Computed values

We ran r2SCAN meta-GGA on intermetallic Ni2PtAu (space group Pmmm) and found that its reflectance (450 nm) is 58 %, its reflectance (550 nm) is 64 %, its reflectance (633 nm) is 69 % and its reflectance (650 nm) is 69 %.

When intermetallic TiTaMnRu (space group F-43m) is calculated with r2SCAN meta-GGA, the reflectance (450 nm) is 63 %, the reflectance (550 nm) is 62 %, the reflectance (633 nm) is 60 % and the reflectance (650 nm) is 59 %.

When A-site-ordered perovskite TmCu3Mn4O12 is calculated with r2SCAN+U, the reflectance (450 nm) is 28 %, the reflectance (550 nm) is 23 %, the reflectance (633 nm) is 25 % and the reflectance (650 nm) is 25 %.

When intermetallic Ti5Ta2Rh (space group Fmm2) is calculated with r2SCAN meta-GGA, the reflectance (450 nm) is 53 %, the reflectance (550 nm) is 60 %, the reflectance (633 nm) is 57 % and the reflectance (650 nm) is 58 %.

When intermetallic BaRuGa3 (space group Pm-3m) is calculated with r2SCAN meta-GGA, the reflectance (450 nm) is 43 %, the reflectance (550 nm) is 43 %, the reflectance (633 nm) is 43 % and the reflectance (650 nm) is 42 %.

We ran r2SCAN meta-GGA on intermetallic Mg4Ga (space group Imma) and found that its reflectance (450 nm) is 87 %, its reflectance (550 nm) is 85 %, its reflectance (633 nm) is 84 % and its reflectance (650 nm) is 84 %.

When intermetallic ZrRh2Pt (space group P4/mmm) is calculated with r2SCAN meta-GGA, the reflectance (450 nm) is 57 %, the reflectance (550 nm) is 51 %, the reflectance (633 nm) is 46 % and the reflectance (650 nm) is 48 %.

When intermetallic BaSrAuZn (space group F-43m) is calculated with r2SCAN meta-GGA, the reflectance (450 nm) is 44 %, the reflectance (550 nm) is 57 %, the reflectance (633 nm) is 57 % and the reflectance (650 nm) is 57 %.